KCl2 (C2/m, monoclinic) was studied in PBEsol, where its unit cell volume equals 368.6 Å³ and its number of formula units Z equals 4.

Within PBE+U, Ca2NiB6O12 (R-3, rhombohedral) is found to have a unit cell volume (hexagonal axes) of 658.3 Å³ and a number of atoms in the cell of 63.

Ti2Ta2Pt4Al5Cu3 (Fmm2) was studied in PBEsol, where its unit cell volume equals 936.9 Å³, its number of atoms in the cell equals 64 and its volume per atom equals 14.64 Å³.

Within PBEsol, AgNaSn2Cl6 (R3, rhombohedral) is found to have a unit cell volume (hexagonal axes, 30 atoms) of 821.2 Å³.

Within HSE06, MoAu5 (P-62m, hexagonal) (remark: doubtful: the run may have ended in a false, metastable or unconverged electronic or spin state) is found to have a unit cell volume (Z = 1) of 102.9 Å³.

SrSn5Te6 (C2/m, monoclinic) was studied in PBEsol, where its unit cell volume equals 768.2 Å³ and its number of formula units Z equals 2.

Within r2SCAN+U, Co8(IO3)(SO4)7F (Pm, monoclinic) is found to have a unit cell volume (48 atoms) of 562.6 Å³ and a volume per atom of 11.72 Å³.

TaSi3C4 (P-43m, cubic) was studied in MACE-MPA-0 (machine-learned potential), where its unit cell volume equals 91.49 Å³ and its number of formula units Z equals 1.

Zn5SeTe4 (R3m, rhombohedral) was studied in PBEsol, where its unit cell volume (hexagonal axes) equals 803.3 Å³, its number of formula units Z equals 3 and its volume per atom equals 26.78 Å³.

NiZrF6 (Fm-3m, cubic) was studied in PBE0-1/3, where its unit cell volume (32 atoms) equals 512.2 Å³ and its volume per atom equals 16.00 Å³.

Within PBE, Tm2Co12P7 (P-6) is found to have a unit cell volume of 248.8 Å³ and a number of formula units Z of 1.

Within HSE06, BAl3Sb4 (R3m, rhombohedral) is found to have a unit cell volume (hexagonal axes, Z = 3) of 635.9 Å³.

Within LDA+U, alpha-sodium aluminate is found to have a unit cell volume (hexagonal axes) of 110.2 Å³, a number of atoms in the cell of 12 and a volume per atom of 9.183 Å³.

Within r2SCAN, thallium pertechnetate (I4_1/a, tetragonal) is found to have a unit cell volume of 430.1 Å³, a number of atoms in the cell of 24 and a volume per atom of 17.92 Å³.

Rb2Te3 (Pnma, orthorhombic) was studied in r2SCAN, where its unit cell volume equals 837.4 Å³ and its number of formula units Z equals 4.

CoPdNi (P3m1, trigonal) was studied in PBEsol, where its unit cell volume equals 36.07 Å³, its number of formula units Z equals 1 and its volume per atom equals 12.02 Å³.

Au2SnSb (R-3m, rhombohedral) was studied in MS-PBEl, where its unit cell volume (hexagonal axes) equals 271.6 Å³ and its number of atoms in the cell equals 12.

Within r2SCAN+rVV10, FeRu3 (I4/mmm, tetragonal) (remark: not the ground state) is found to have a unit cell volume of 104.7 Å³ and a number of formula units Z of 2.

ditungsten boride (Fddd, orthorhombic) was studied in r2SCAN, where its unit cell volume equals 589.0 Å³ and its number of formula units Z equals 16.

ScZrP2 (R-3m) was studied in HSE06, where its unit cell volume (hexagonal axes, Z = 3) equals 220.0 Å³ and its volume per atom equals 18.33 Å³.

NdTeO3Br (P4/nmm, tetragonal) was studied in r2SCAN+rVV10, where its unit cell volume equals 398.9 Å³ and its number of atoms in the cell equals 24.

Within r2SCAN-L, YCu2Sn (Fm-3m, cubic) is found to have a unit cell volume of 289.2 Å³, a number of formula units Z of 4 and a volume per atom of 18.07 Å³.

LuIn3GaN5 (R3m, rhombohedral) was studied in PET-OMAD-S (machine-learned potential), where its unit cell volume (hexagonal axes, 30 atoms) equals 444.5 Å³.

Within PBE, In2PSb (P-4m2, tetragonal) is found to have a unit cell volume (4 atoms) of 124.8 Å³.